Computed values

Co3Ni4 in I4/mmm, +1.6% uniaxial deformation along [001] by PBEsol+DMFT -> electronic specific heat coefficient 140.00 mJ/(mol K²)
NiAgIn4 in P4/nbm, 1:1 superlattice by PBEsol+DMFT -> electronic specific heat coefficient 6.876 mJ/(mol K²)
Sc4RhCu2Sn in R-3m by PBEsol+DMFT -> electronic specific heat coefficient 15.880 mJ/(mol K²)
PdNi6Sn4 in P3m1 by PBEsol+DMFT -> electronic specific heat coefficient 22.81 mJ/(mol K²)
TiW2AgAl5 in Fmm2 by PBEsol+DMFT -> electronic specific heat coefficient 16.200 mJ/(mol K²)
MgTi2O4 in Cmcm, (001) plane strained biaxially by -1.5% by PBEsol+DMFT -> electronic specific heat coefficient 8.610 mJ/(mol K²)
Co4Pd3Ni2 in C2/m by PBEsol+DMFT -> electronic specific heat coefficient 285.21 mJ/(mol K²)
MgRh4Al3 in Cmmm by PBEsol+DMFT -> electronic specific heat coefficient 3.400 mJ/(mol K²)
K2MoBr6 in R-3 by PBEsol+DMFT -> electronic specific heat coefficient 109.35 mJ/(mol K²)
CrFeB4 in P6/mmm by PBEsol+DMFT -> electronic specific heat coefficient 29.514 mJ/(mol K²)
Zr2CoNi in P21/m, at 8 GPa by PBEsol+DMFT -> electronic specific heat coefficient 8.948 mJ/(mol K²)
VRhAuZn in I-4m2 by PBEsol+DMFT -> electronic specific heat coefficient 53.64 mJ/(mol K²)
NiTe in R-3m, -1% uniaxial strain along [1-100] by PBEsol+DMFT -> electronic specific heat coefficient 3.984 mJ/(mol K²)
Fe4Al in I4/m by PBEsol+DMFT -> electronic specific heat coefficient 87.85 mJ/(mol K²)
(001)-oriented RhCo4 surface in I4/mmm, 8.7 Å thin film by PBEsol+DMFT -> electronic specific heat coefficient 127.50 mJ/(mol K²)
(100)-oriented BaCoAuP surface in P4/nmm, 7.6 Å thin film by PBEsol+DMFT -> electronic specific heat coefficient 6.756 mJ/(mol K²)
Ti2NbAl3 in P-3m1 by PBEsol+DMFT -> electronic specific heat coefficient 8.442 mJ/(mol K²)
Zr2VC3 in Immm, lattice fixed to that of Zr2TiC3 by PBEsol+DMFT -> electronic specific heat coefficient 6.540 mJ/(mol K²)
SnMnS3 in P2_1/m, lattice fixed to that of CoMnS3 by PBEsol+DMFT -> electronic specific heat coefficient 11.660 mJ/(mol K²)
Ti2ZnSn in C2/m by PBEsol+DMFT -> electronic specific heat coefficient 10.088 mJ/(mol K²)
Y2OsNiGe4 in Pm by PBEsol+DMFT -> electronic specific heat coefficient 11.712 mJ/(mol K²)
TiAu4Zn3 in Cmmm by PBEsol+DMFT -> electronic specific heat coefficient 11.168 mJ/(mol K²)
Sc4CoZnGa2 in R-3m by PBEsol+DMFT -> electronic specific heat coefficient 15.584 mJ/(mol K²)
(11-20)-oriented TaMo6 surface in R-3, 5.9 Å thin film by PBEsol+DMFT -> electronic specific heat coefficient 26.523 mJ/(mol K²)
Ti4CN3 in Pmmm by PBEsol+DMFT -> electronic specific heat coefficient 8.880 mJ/(mol K²)
HfZrVSe6 in R3 by PBEsol+DMFT -> electronic specific heat coefficient 46.521 mJ/(mol K²)
LaRhAs in I41md by PBEsol+DMFT -> electronic specific heat coefficient 4.104 mJ/(mol K²)
FeAlPb in I4mm by PBEsol+DMFT -> electronic specific heat coefficient 51.60 mJ/(mol K²)
Ta3Ru3AgAl in Pmm2, lattice fixed to that of Mo3Ru3AgAl by PBEsol+DMFT -> electronic specific heat coefficient 16.376 mJ/(mol K²)
Zr2Cr2AlC3 in P6_3/mmc, lattice fixed to that of Ti2Cr2AlC3 by PBEsol+DMFT -> electronic specific heat coefficient 13.368 mJ/(mol K²)
Ta4Mo3 in P6/mmm by PBEsol+DMFT -> electronic specific heat coefficient 17.220 mJ/(mol K²)
(100)-oriented LaFeIrSi2 surface in I-4m2, 8.1 Å thin film by PBEsol+DMFT -> electronic specific heat coefficient 46.300 mJ/(mol K²)